Formula, Space group, Theory, Imaginary part of the interband dielectric function at 3 eV, Imaginary part of the interband dielectric function at 5 eV
CrFeIr2, Pmmm, DFT-r2SCAN, 28, 8.3